| compound | symmetry | case | theory | remark | result |
|---|---|---|---|---|---|
| Ba2PdGa2 | C2/m | - | DFT (r2SCAN) | - | Pd-site V_zz -6.68 ×10²¹ V/m²; η_Q(Pd) 0.31; abs(C_Q) for Pd 107 MHz; highest pure quadrupole resonance frequency of palladium 31.4 MHz |
| Al5Co4Cu | P4/mmm, No. 123 | - | MS-PBEl | - | computed energy band gap 0.00 eV |
| amorphous In0.66Al0.34Ox | - | - | r²SCAN+rVV10 | a learned potential made the glass; this method failed its lab check; its conductivities tend to be low | Allen-Feldman thermal conductivity at 100 K 0.406 W/(m K); Allen-Feldman thermal conductivity at 150 K 0.548 W/(m K); Allen-Feldman thermal conductivity at 200 K 0.650 W/(m K); Allen-Feldman thermal conductivity at 250 K 0.723 W/(m K); Allen-Feldman thermal conductivity at 400 K 0.839 W/(m K); Allen-Feldman thermal conductivity at 500 K 0.875 W/(m K) |
| Cu2GeS4Sr | I-42m, No. 121 | - | DFT (r2SCAN) | - | abs(C_Q) for Cu 28.3 MHz; highest pure quadrupole resonance frequency of copper 14.1 MHz; Ge-site V_zz 0.064 ×10²¹ V/m²; η_Q(Ge) 0.00; abs(C_Q) for Ge 0.302 MHz; highest pure quadrupole resonance frequency of germanium 0.050 MHz |
| VSiF6 | R-3 | (11-20) surface, ending in F over F and F | r²SCAN+U | - | γ_surf 0.91 J/m^2 |
| Ag3Al2Y | Cmcm, No. 63 | - | DFT (r2SCAN) | - | formation enthalpy -0.23 eV atom⁻¹ |
| As2Sc3Se | P-3m1, No. 164 | +1% strain applied along the [11-20] axis | PET-OMat-S (machine-learned potential) | - | volume per atom 20.8 Å³ per atom |
| AgHf2Na3Se6 | C2/m, No. 12 | - | hybrid DFT (HSE06) | - | computed direct band gap 2.04 eV; computed fundamental gap including spin–orbit effects 2.02 eV; computed minimum direct band gap with spin-orbit coupling 2.02 eV |
| N8Ti7Zr | Fm-3m, No. 225 | - | DFT (r2SCAN) | - | small-sphere absorption in water over the 400–700 nm range 46 μm²/μm³; small-sphere absorption in water over the 700–1350 nm range 1.4 μm²/μm³ |
| NaBa4Bi3O12 | Im-3m | electrons | r²SCAN + spin-orbit coupling | - | absolute Seebeck coefficient S(T = 600 K) at doping level N = 1e+18 cm⁻³ -443 uV/K; absolute Seebeck coefficient S(T = 600 K) at doping level N = 1e+19 cm⁻³ -250 uV/K; absolute Seebeck coefficient S(T = 600 K) at doping level N = 1e+20 cm⁻³ -93 uV/K |
| B4Ta3Zr | Pmm2, No. 25 | - | DFT (r2SCAN) | - | mean atoms-in-molecules (AIM) charge on Zr 1.48 e; mean atoms-in-molecules (AIM) charge on Ta 1.05 e; mean atoms-in-molecules (AIM) charge on B -1.16 e |
| CCr6N | P-1, No. 2 | - | DFT (r2SCAN) | - | density of electronic states at ε_F 0.26 per eV per atom |
| AgGaSSe | Cc, No. 9 | (010) slab, top layer S, then Ga | DFT (r2SCAN) | - | direction-averaged surface stress (tensile positive) 0.6 N/m |
| AuCuLaPd | R3m, No. 160 | - | DFT (r2SCAN) | - | mean atoms-in-molecules (AIM) charge on La 1.64 e; mean atoms-in-molecules (AIM) charge on Pd -0.74 e; mean atoms-in-molecules (AIM) charge on Cu 0.04 e; mean atoms-in-molecules (AIM) charge on Au -0.93 e |
| Se2TeZn3 | Cc, No. 9 | selenium self-interstitial (Se_{i}) | hybrid DFT (HSE06) | further charges may be stable | transition level (2+/0) above E_v 0.31 eV; transition level (2+/0) below E_c 1.96 eV |
| Nb2Pd9Al | P4/mmm | - | DFT (r2SCAN) | - | P(E_F) 39 % |